Formula  Space group  Theory  Result
ruthenium aluminum oxide (RuAlO3)  R-3  DFT-PBEsol  cell volume (hexagonal axes, Z = 6) 286.3 Å³
nickel hafnium sulfide (NiHf2S4)  Fd-3m  DFT (r2SCAN)  cell volume (56 atoms) 1064 Å³; volume per atom 19.00 Å³
NbTa5IrPt  Pmm2  DFT (r2SCAN)  cell volume 137.1 Å³; number of atoms in the cell 8
C2 Pt1 S2 Sr5  Cm  DFT (r2SCAN)  cell volume 571.2 Å³; number of formula units Z 2
rhodium zinc antimonide (Rh3Zn2Sb)  P-3m1  PET-OMAD-S (machine-learned potential)  cell volume 85.54 Å³; number of formula units Z 1
lanthanum zirconium sulfide (La2ZrS5)  Pmc21  DFT (r2SCAN)  cell volume 361.6 Å³; number of formula units Z 2
NaAlS2  I-4m2  DFT (r2SCAN)  cell volume (Z = 2) 162.4 Å³
Hg1 Mg1 Se1 Te3 Zn2  Pm  MACE-MPA-0 (machine-learned potential)  cell volume 248.3 Å³; number of formula units Z 1
cubic V3Si  -  DFT-PBE  cell volume 104.0 Å³; number of atoms in the cell 8; volume per atom 13.00 Å³
YBi2FeO6  R3  DFT-PBE  cell volume (hexagonal axes) 437.9 Å³; number of atoms in the cell 30
yttrium platinum germanide (YPt3Ge)  P4mm  r2SCAN-L  cell volume (5 atoms) 95.25 Å³
Be1 Ge1 P4 Sn1 Zn1  I-4  DFT-PBEsol  cell volume (Z = 2) 313.4 Å³
rhenium titanium boride (ReTiB2)  Amm2  DFT-PBEsol  cell volume (8 atoms) 78.42 Å³
YPSe3  P63/m  r2SCAN+rVV10  cell volume 210.9 Å³; number of formula units Z 2
lithium manganese ruthenium bromide (LiMnRuBr6)  P312  r2SCAN+U+rVV10  cell volume 229.6 Å³; number of formula units Z 1
Cs2Ni3P2I2  Fmm2  PET-OMAD-S (machine-learned potential)  cell volume 1022 Å³; number of atoms in the cell 36; volume per atom 28.40 Å³
F5 H5 Li2 Mg3 Rb2  Immm  r2SCAN+rVV10  cell volume (Z = 2) 399.5 Å³
D022 TaPt3  I4/mmm  DFT (r2SCAN)  cell volume 124.7 Å³; number of atoms in the cell 8
barium titanium oxide (BaTiO3)  R-3  DFT (r2SCAN)  cell volume (hexagonal axes) 431.6 Å³; number of formula units Z 6
strontium palladium telluride (SrPdTe)  Fdd2  MACE-MPA-0 (machine-learned potential)  cell volume (Z = 8) 677.6 Å³; volume per atom 28.23 Å³
intermetallic Ta2Nb  Cmme  DFT (r2SCAN)  cell volume 216.5 Å³; number of formula units Z 4
beryllium osmium silicide (BeOsSi)  I4mm  PET-OMat-S+D3(BJ) (machine-learned potential)  cell volume 66.95 Å³; number of atoms in the cell 6; volume per atom 11.16 Å³
CdHgZn3S5  R3m  r2SCAN+D3(BJ)-ATM+SOC  cell volume (hexagonal axes) 647.4 Å³; number of formula units Z 3
K2NaN9  C2/m  PET-OMat-S (machine-learned potential)  cell volume 457.7 Å³; number of formula units Z 2
c-In2O3  -  DFT (r2SCAN)  cell volume (Z = 16) 1048 Å³
Br1 I1 Zr1  Pnnm  DFT (r2SCAN)  cell volume 354.4 Å³; number of formula units Z 4
intermetallic Fe3Ni5  P2/m  EAM (force field)  cell volume (8 atoms) 89.44 Å³
lead scandium tantalum oxide (Pb2ScTaO6)  P4/mmm  DFT (r2SCAN)  cell volume (10 atoms) 134.9 Å³
barium antimonide (Ba2Sb)  I4/mmm  DFT (r2SCAN)  cell volume (Z = 4) 523.0 Å³
indium silver oxide (InAgO)  P4/mmm  DFT (r2SCAN)  cell volume (Z = 1) 52.27 Å³
ordered K0.4Li0.6I  C2/m  hybrid DFT (HSE06)  cell volume 705.9 Å³; number of atoms in the cell 20
intermetallic Fe3Sn7  Im-3m  DFT (r2SCAN)  cell volume 842.4 Å³; number of atoms in the cell 40